Simulation summary

Compound, Space group, Functional, Remark, Result
Sn8PdSrBa6O24, "Pmm2, #25", r2SCANh, -, magnetic moment per formula unit 0.00 μB
Sc4N3Br, R-3m, r²SCAN, the magnetic order is undecided, net magnetic moment 0.52 μB/formula unit
HgGa2Se2, R-3m, r2SCAN+D4, -, net moment per formula unit 0.00 μB
MgNH, P3m1, r²SCAN, -, magnetic moment 0.00 μB per formula unit
Ru5Mn3Nb, "R3, #146", r²SCAN, -, total magnetic moment 3.53 μB per formula unit
Pt3NiCo2, "P-3m1, #164", PBE, -, net magnetic moment per formula unit 5.62 μB
TiSn(BO3)2, R-3, HSE06, -, magnetic moment 0.00 μB/formula unit
MgZnS2, P-4m2, r2SCAN+rVV10, -, magnetic moment 0.00 μB per formula unit
AlGd2SmN, "P4/mmm, #123", HSE06, another spin order may be lower, magnetic moment per formula unit 19.74 μB
Co3Rh, "Pm-3m, #221", BLYP, -, total spin moment per formula unit 5.35 μB
Ce2BaO4, "Pnma, #62", r²SCAN, the magnetic order is undecided, total magnetic moment 2.00 μB per formula unit
BaSr2AlO4F, I4/mcm, r²SCAN, -, magnetic moment per formula unit 0.00 μB